Calculated properties

RhAlIn2S6 (space group No. 146) | r²SCANh | unit cell volume (hexagonal axes, Z = 3): 573.9 Å³
HgCd3Sb4As4 (space group No. 160) | AM05 | unit cell volume (hexagonal axes): 885.1 Å³ | number of atoms in the cell: 36 | volume per atom: 24.59 Å³
Li4SnS4 (space group C2/c) | PBEsol | unit cell volume (Z = 4): 674.6 Å³
cadmium sulfide (space group No. 160) | PET-MAD-S 1.6 (machine-learned potential) | unit cell volume (hexagonal axes, Z = 15): 760.8 Å³
ZnCd4Se2S3 (space group No. 1) | PBEsol | unit cell volume (10 atoms): 248.3 Å³
Cd4ZnS5 (space group No. 82) | PET-MAD-S 1.6 (machine-learned potential) | unit cell volume: 481.1 Å³ | number of formula units Z: 2
NbS2I2 (space group C2/m) | r²SCAN | unit cell volume (Z = 4): 619.0 Å³ | volume per atom: 30.95 Å³
SnCdTeSe (space group No. 187) | rev-vdW-DF2 | unit cell volume: 293.0 Å³ | number of formula units Z: 2
Co4CuAgAl4 (space group Pm) | PBEsol | unit cell volume: 125.3 Å³ | number of atoms in the cell: 10
LiInC2O6 (space group No. 148) | r²SCAN | unit cell volume (hexagonal axes): 297.9 Å³ | number of atoms in the cell: 30 | volume per atom: 9.930 Å³
Al4AgAu (space group No. 66) | PET-OMat-S (machine-learned potential) | unit cell volume: 426.8 Å³ | number of formula units Z: 4
silver gallium telluride (space group No. 31) | PBE+D3(BJ) | unit cell volume (Z = 2): 247.6 Å³
Ru2Ge (space group No. 194) | PBEsol | unit cell volume: 82.22 Å³ | number of formula units Z: 2 | volume per atom: 13.70 Å³
Bi2AlGa (space group No. 122) | r²SCAN+rVV10 | unit cell volume: 507.8 Å³ | number of atoms in the cell: 16
GdH3O3 (space group No. 176) | MACE-MPA-0 (machine-learned potential) | unit cell volume (Z = 2): 128.9 Å³
Li3VS4 (space group I-42m) | r²SCAN+rVV10 | unit cell volume: 323.2 Å³ | number of formula units Z: 2
Cu12Pt3Ni (space group No. 229) | r²SCAN | unit cell volume (Z = 2): 391.0 Å³
beta-cristobalite-type germanium dioxide (space group No. 122) | RPBE | unit cell volume (Z = 4): 203.2 Å³
ZnCdGeO4 (space group No. 26) | PBEsol | unit cell volume: 164.6 Å³ | number of formula units Z: 2
Ag2Ni3Sn2 (space group Cm) | PBEsol | unit cell volume: 227.2 Å³ | number of formula units Z: 2
ZnNi2Y3 (space group No. 123) | r²SCAN | unit cell volume: 121.3 Å³ | number of formula units Z: 1
Sr8RuIr3 (space group Pm-3m) | TM | unit cell volume (12 atoms): 373.8 Å³ | volume per atom: 31.15 Å³
ZnMg4S4Te (space group No. 44) | r²SCAN | unit cell volume (20 atoms): 478.6 Å³
Sc3Pb (space group Pm-3m) | PBEsol | unit cell volume (Z = 1): 90.68 Å³